## B2 CuZn
r2SCAN results
constant-volume heat capacity at 50 K: 16.2 J/(mol K)
constant-volume heat capacity at 100 K: 34.2 J/(mol K)
constant-volume heat capacity at 200 K: 45.0 J/(mol K)
constant-volume heat capacity at 298 K: 47.6 J/(mol K)
constant-volume heat capacity at 600 K: 49.2 J/(mol K)
constant-volume heat capacity at 1000 K: 49.6 J/(mol K)
experimental value: heat capacity 49.2 J/(mol K) (298 K)

## double perovskite Ba$_2$YSbO$_6$ (Fm$\bar{3}$m)
r2SCAN results
constant-volume heat capacity at 50 K: 49 J/(mol K)
constant-volume heat capacity at 100 K: 107 J/(mol K)
constant-volume heat capacity at 200 K: 173 J/(mol K)
constant-volume heat capacity at 298 K: 204 J/(mol K)
constant-volume heat capacity at 600 K: 235 J/(mol K)
constant-volume heat capacity at 1000 K: 244 J/(mol K)

## inverse weberite MnVF$_5$·2H$_2$O
r²SCAN+U results
constant-volume heat capacity at 50 K: 43 J/(mol K)
constant-volume heat capacity at 100 K: 103 J/(mol K)
constant-volume heat capacity at 200 K: 182 J/(mol K)
constant-volume heat capacity at 298 K: 221 J/(mol K)
constant-volume heat capacity at 600 K: 264 J/(mol K)
constant-volume heat capacity at 1000 K: 283 J/(mol K)

## Co$_8$Al (I4/mmm)
r2SCAN results
constant-volume heat capacity at 50 K: 28.8 J/(mol K)
constant-volume heat capacity at 100 K: 108.0 J/(mol K)
constant-volume heat capacity at 200 K: 181.8 J/(mol K)
constant-volume heat capacity at 298 K: 203.4 J/(mol K)
constant-volume heat capacity at 600 K: 218.7 J/(mol K)
constant-volume heat capacity at 1000 K: 222.3 J/(mol K)

## Li2Cu2O(SO4)2 (P42)
r2SCAN results
constant-volume heat capacity at 50 K: 45 J/(mol K)
constant-volume heat capacity at 100 K: 110 J/(mol K)
constant-volume heat capacity at 200 K: 196 J/(mol K)
constant-volume heat capacity at 298 K: 250 J/(mol K)
constant-volume heat capacity at 600 K: 326 J/(mol K)
constant-volume heat capacity at 1000 K: 354 J/(mol K)

## TaW (Imma)
r2SCAN results
constant-volume heat capacity at 50 K: 13.8 J/(mol K)
constant-volume heat capacity at 100 K: 33.8 J/(mol K)
constant-volume heat capacity at 200 K: 45.0 J/(mol K)
constant-volume heat capacity at 298 K: 47.6 J/(mol K)
constant-volume heat capacity at 600 K: 49.4 J/(mol K)
constant-volume heat capacity at 1000 K: 49.6 J/(mol K)

## NbSe$_2$Br$_2$ (C2/m)
r²SCAN+rVV10 results
constant-volume heat capacity at 50 K: 42.5 J/(mol K)
constant-volume heat capacity at 100 K: 82.0 J/(mol K)
constant-volume heat capacity at 200 K: 110.0 J/(mol K)
constant-volume heat capacity at 298 K: 117.5 J/(mol K)
constant-volume heat capacity at 600 K: 123.0 J/(mol K)
constant-volume heat capacity at 1000 K: 124.0 J/(mol K)

## Gd$_2$ZnTiO$_6$ (P2$_1$/c)
r2SCAN results
constant-volume heat capacity at 50 K: 35 J/(mol K)
constant-volume heat capacity at 100 K: 87 J/(mol K)
constant-volume heat capacity at 200 K: 163 J/(mol K)
constant-volume heat capacity at 298 K: 200 J/(mol K)
constant-volume heat capacity at 600 K: 235 J/(mol K)
constant-volume heat capacity at 1000 K: 244 J/(mol K)